Calculated properties

Q: What does HSE06+D3(BJ) give for laitakarite (Bi₄Se₃) (R-3m, No. 166) (ε_biax = +3% in the (0001) plane)?
A: The theoretical band gap is 0.00 eV.

Q: What does HISS give for orthorhombic YCrFeCoC (Pmmm, No. 47) (ε_biax = -3% in the (001) plane)?
A: The theoretical band gap is 0.00 eV.

Task: estimate the DFT-HSE06 result for Ag7Au2 (C2/m).
Answer: theoretical band gap 0.00 eV

Task: estimate the PBEsol+DMFT result for the (101) surface of V4Fe5Ga (P4/mmm) (8.4 Å film).
Answer: theoretical band gap 0.00 eV

Q: What does r2SCAN+D3(BJ)-ATM give for Pd2AgZn (P4/mmm)?
A: The theoretical band gap is 0.00 eV.

Task: estimate the evGW0@r2SCAN result for tetragonal NaNbWO₆ (P-42₁m, No. 113) (+1% (001) biaxial strain, out-of-plane dimension fixed).
Answer: theoretical band gap 4.14 eV

Task: estimate the DD-PBE0 result for monoclinic CaTiAs₂O₈ (C2/m, No. 12).
Answer: theoretical band gap 4.68 eV

Task: estimate the DFT-HSE06 result for the (100) facet of tetragonal Ti₂PtSi₂ (P4/mbm, No. 127) (12.4 Å thick layer).
Answer: theoretical band gap 0.00 eV